First-principles data

Crystal  Symmetry  Theory  Result
VZr2  P6/mmm  PBEsol  unit-cell volume 56.49 Å³; number of atoms in the cell 3
CsMnBr3  Pm-3m  r2SCAN  unit-cell volume (5 atoms) 156.3 Å³
GdIr2Si2  I4/mmm  HSE06  unit-cell volume (Z = 2) 164.6 Å³; volume per atom 16.46 Å³
LiGaH4  Cmcm  r2SCAN  unit-cell volume (Z = 4) 270.0 Å³
ZrTiSe4  P2/m  r2SCAN+D4  unit-cell volume 145.3 Å³; number of formula units Z 1
YHfC4  Pmmm  PBEsol  unit-cell volume (6 atoms) 60.46 Å³; volume per atom 10.08 Å³
CuAl5S8 thiospinel  -  AM05  unit-cell volume 992.0 Å³; number of formula units Z 4; volume per atom 17.71 Å³
CoPO4  Pnma  r2SCAN  unit-cell volume (24 atoms) 261.4 Å³
RhAu3Sb2  P2_1/m  r2SCAN+rVV10  unit-cell volume 953.8 Å³; number of atoms in the cell 48
MgCdGe2O6  R3  PBE  unit-cell volume (hexagonal axes) 327.4 Å³; number of atoms in the cell 30; volume per atom 10.91 Å³
YbSbO4  I4_1/amd  HSE06  unit-cell volume 336.7 Å³; number of formula units Z 4
1T-HfSe2  -  optB88-vdW  unit-cell volume 77.18 Å³; number of atoms in the cell 3
PbS2  I4/mcm  r2SCAN  unit-cell volume (Z = 4) 285.8 Å³; volume per atom 23.82 Å³
Au  Fm-3m  PBEsol  unit-cell volume 68.01 Å³; number of atoms in the cell 4
La5YN6  C2/m  r2SCAN  unit-cell volume 431.3 Å³; number of formula units Z 2; volume per atom 17.97 Å³
LaSc2NC2  P-3m1  PBEsol  unit-cell volume 84.23 Å³; number of formula units Z 1